According to r2SCAN, Cd₂Hg₄TeS₃Se₂ in No. 1 has a unit cell volume (12 atoms) of 341.1 Å³. According to LDA, jacutingaite Pt₂HgSe₃ has a unit cell volume of 242.9 Å³, a number of atoms in the cell of 12 and a volume per atom of 20.24 Å³. At the PET-OMAD-S (machine-learned potential) level, Pt₂Al in No. 51 shows a unit cell volume (Z = 8) of 346.2 Å³. According to r2SCAN+D3(BJ), Sn₃S₂Se₄ in No. 146 has a unit cell volume (hexagonal axes) of 680.5 Å³ and a number of formula units Z of 3.